DFT results

Crystal; Symmetry; Functional; Electronic DOS at the Fermi energy [per eV per atom]
monoclinic Hf2TaSe6; C2/m; r²SCAN+rVV10; 0.29
tetragonal EuPt2H6; P4/mmm; r2SCAN; 0.27
tetragonal Cr2AlSi3; P4mm; r2SCAN; 0.28
orthorhombic Mg6NiCu; Amm2; r2SCAN; 0.37